Crystal; Space group; Theory; Remark; Result
Al6GaP7; No. 119; PET-OMat-S+D3(BJ) (machine-learned potential); -; cell volume (28 atoms) 566.9 Å³
Au3In3Zr2; No. 115; PBE; -; "cell volume (8 atoms) 164.2 Å³; volume per atom 20.53 Å³"
Zr4AsN3; Pm-3m; r2SCAN; -; cell volume (8 atoms) 114.6 Å³
NaO2Rb; No. 194; r2SCAN; -; "cell volume 133.8 Å³; number of atoms in the cell 8"
BiGa2InO6; No. 164; PBE; -; "cell volume 131.8 Å³; number of atoms in the cell 10"
BaBiO2Cl; Cmcm; r2SCAN; -; "cell volume (Z = 4) 441.8 Å³; volume per atom 22.09 Å³"
Laves phase Bi2Cs; No. 227; PET-OMat-S (machine-learned potential); -; "cell volume (24 atoms) 951.1 Å³; volume per atom 39.63 Å³"
Bi2CuO4; No. 15; r2SCAN; -; "cell volume (Z = 4) 432.3 Å³; volume per atom 15.44 Å³"
GeLiZn; No. 186; PBE+D3(BJ); -; "cell volume 94.09 Å³; number of formula units Z 2"
Ga3Li2Ni2; No. 12; r2SCAN; -; "cell volume (Z = 2) 182.7 Å³; volume per atom 13.05 Å³"
Au; -; r2SCAN; -; cell volume (4 atoms) 70.29 Å³
Ag3LiO2; No. 72; HSE06; -; "cell volume 342.2 Å³; number of atoms in the cell 24; volume per atom 14.26 Å³"
KPt2ScS6; C2/m; r2SCAN; -; "cell volume (Z = 2) 509.0 Å³; volume per atom 25.45 Å³"
InNbO4; No. 13; PET-OMAD-S (machine-learned potential); -; "cell volume 144.9 Å³; number of formula units Z 2"
CdPSb; No. 156; sX-LDA; -; "cell volume 67.48 Å³; number of formula units Z 1"
MgO3Ru; No. 182; HSEsol; -; "cell volume 106.0 Å³; number of atoms in the cell 10; volume per atom 10.60 Å³"
CGaNd; No. 12; r2SCAN; -; "cell volume (12 atoms) 230.0 Å³; volume per atom 19.17 Å³"
MoSSc2; No. 166; HSE06; -; "cell volume (hexagonal axes) 223.5 Å³; number of atoms in the cell 12; volume per atom 18.63 Å³"
Al3TaTi2; No. 65; PBEsol; -; cell volume (12 atoms) 190.9 Å³
Mg4O12Pb3Ti; No. 146; r2SCAN; -; "cell volume (hexagonal axes) 694.2 Å³; number of atoms in the cell 60"
Hf3Se2Te4; No. 164; rVV10; -; "cell volume 264.5 Å³; number of formula units Z 1"
KInSe2; I-42d; PBEsol; -; "cell volume 512.6 Å³; number of formula units Z 4"
GaNTi2; No. 194; PET-OMat-S (machine-learned potential); -; cell volume (8 atoms) 105.3 Å³
FeInPt2; No. 123; SOGGA; not the ground state; cell volume (4 atoms) 60.42 Å³